Calculations on tetragonal WPd3Cu2 (P4/mmm) with r²SCAN yield a volume of the unit cell (Z = 1) of 83.06 Å³.

Calculations on monoclinic V3Se5 (C2/m) with r2SCAN+rVV10 yield a volume of the unit cell of 2566 Å³, a number of formula units Z of 16 and a volume per atom of 20.05 Å³.

With HSE06+D3, we obtain for monoclinic TaOI2 (C2/m) a volume of the unit cell (Z = 4) of 439.5 Å³.

With r²SCAN, we obtain for trigonal AlBNSb (P3m1) a volume of the unit cell (4 atoms) of 58.06 Å³.